DFT results

With HSE06, we obtain for Hg3CdTe4 in P-43m (temperature: 300) a share of the heat-carrying phonons' scattering that is by four-phonon collisions at 300 K by the Boltzmann equation in HSE06 of 37.3 % and a free path beyond which half of the heat is carried at 300 K by the Boltzmann equation in HSE06 of 33.3 nm. Calculations on ClCrGaO4V in No. 12 (temperature: 300) with HSE06 yield a share of the heat-carrying phonons' scattering that is by four-phonon collisions at 300 K by the Boltzmann equation in HSE06 of 5.0 % and a free path beyond which half of the heat is carried at 300 K by the Boltzmann equation in HSE06 of 48.0 nm. Calculations on GeRaSr in No. 62 (temperature: 300) with HSE06 yield a share of the heat-carrying phonons' scattering that is by four-phonon collisions at 300 K by the Boltzmann equation in HSE06 of 14.1 % and a free path beyond which half of the heat is carried at 300 K by the Boltzmann equation in HSE06 of 13.4 nm.